DFT results

cubic Ti₂ReHg intermetallic (No. 225), spin-orbit: if heavy by Ziman's formula (on r2SCAN's electron-phonon coupling, with PBEsol's spin-orbit correction) -> relative increase in electron-phonon resistivity with temperature at 300 K in r²SCAN (spin-orbit correction included, if any) 0.367 % per K
monoclinic sodium scandium telluride (NaSc₂Te₄) (No. 10), spin-orbit: if heavy by Ziman's formula (on r2SCAN's electron-phonon coupling, with PBEsol's spin-orbit correction) -> relative increase in electron-phonon resistivity with temperature at 300 K in r²SCAN (spin-orbit correction included, if any) 0.349 % per K